| formula | space group | system | experimental value | method | remark | result |
|---|---|---|---|---|---|---|
| InGeO3 | #162 | - | - | r²SCAN | - | formation energy -1.67 eV/atom |
| NbPt3 | #221 | - | - | GGA-PBEsol | - | formation energy -0.54 eV/atom |
| C7H5BrClNO2 | #1 | - | - | r²SCAN+rVV10 | - | mean Bader charge (C) 0.48 e; mean Bader charge (H) 0.10 e; mean Bader charge (O) -1.18 e; mean Bader charge (N) -1.27 e; mean Bader charge (Br) -0.03 e; mean Bader charge (Cl) -0.20 e |
| Cs2VF6 | #63 | - | - | r²SCAN+U | - | volume 18.3 Å³/atom |
| Ta4AlW5 | P4/mmm | -0.5% biaxial strain in the (001) plane | - | EAM (force field) | - | lowest optical phonon at the zone centre (negative if imaginary) 48.01 cm⁻¹ |
| Sr2Cu2Sn | #71 | - | - | r²SCAN | - | permittivity at 633 nm (ε1) -9.2; permittivity at 633 nm (ε2) 20 |
| tetragonal lanthanum dicarbide | #139 | - | superconducting temperature 1.66 K (tI6 (CaC2 type)) | r²SCAN | - | electron phonon coupling lambda 0.48; three lowest branches share of lambda 55 %; superconducting temperature 1.2 K; superconducting temperature anisotropic 1.4 K; superconducting temperature by McMillan's formula 1.5 K; superconducting temperature by Allen and Dynes formula 1.5 K |
| Cd3Hg2Zn3S8 | #156 | -3% biaxial strain in the (0001) plane, other dimensions held | - | HSE | without LO-TO splitting | highest zone-center phonon frequency 360 cm-1 |
| Sr3W2O9 | #15 | vanadium-for-tungsten substitution | - | r²SCAN with HSE06 band edges | further charges may be stable | zero phonon line (electron capture at charge 0) 3.12 eV; relaxation energy (electron capture at charge 0) 1.61 eV; mean phonon energy (electron capture at charge 0) 57 meV; lower bound on the Huang Rhys factor (electron capture at charge 0) 28.2; classical barrier to nonradiative capture (electron capture at charge 0) 0.35 eV; emission peak if radiative (electron capture at charge 0) 1.51 eV |
| Hg3AsI3 | Pm | - | - | r²SCAN+rVV10 | - | distance to the next valence band 0.07 eV |
| Mg6GaSn | #123 | - | - | r²SCAN | - | width of hyperbolic range 0.00 eV; mean interband ε2 from 800 to 2500 nm 31 |
| CsFePuCl6 | #5 | - | - | r²SCAN+U | - | other spins edge below the valence band top 1.28 eV; other spins edge above the conduction band bottom 1.71 eV |